Calculations on the (001) surface plane of monoclinic Pa2O3(OH)4·5H2O (C2, #5) with HSE06, as a correction to r2SCAN+rVV10 (remark: from the mean of two faces 0.6 eV apart) yield a surface ionization potential from the HSE06 hybrid functional of 7.57 eV and a surface EA (HSE06) of 2.29 eV.
With HSE06, as a correction to r2SCAN+rVV10, we obtain for the (001) surface of SnMoO4F2 (P-1) a surface ionization potential from the HSE06 hybrid functional of 10.60 eV and a surface EA (HSE06) of 5.91 eV.
With HSE06, as a correction to r2SCAN+rVV10, we obtain for the (20-1) surface plane of monoclinic InSb3Te6 (P21/m, #11) a surface ionization potential from the HSE06 hybrid functional of 4.92 eV and a HSE06 electron affinity of the most stable surface of 4.61 eV.
With HSE06, as a correction to r2SCAN+rVV10, we obtain for the (001) surface plane of tetragonal holmium oxytelluride (Ho2O2Te) (I4/mmm, #139) (remark: 4f levels left out) a surface ionization potential from the HSE06 hybrid functional of 6.40 eV and a HSE06 electron affinity of the most stable surface of 4.77 eV.
Calculations on the (010) surface of MgCdGe2N4 (Pc) (against: water) with HSE06, as a correction to r2SCAN+rVV10 yield a surface ionization potential from the HSE06 hybrid functional of 6.23 eV and a surface EA (HSE06) of 3.06 eV.
Calculations on the (11-20) surface plane of rhombohedral ordered Ga0.5Al0.5Sb (R3m, #160) with HSE06, as a correction to r2SCAN yield a surface ionization potential from the HSE06 hybrid functional of 5.01 eV and a surface EA (HSE06) of 4.00 eV.